orthorhombic Y₂Pt in Pnma, No. 62
functional: DFT (r2SCAN)
longest distance from Y to its first shell of neighbours: 3.055 Å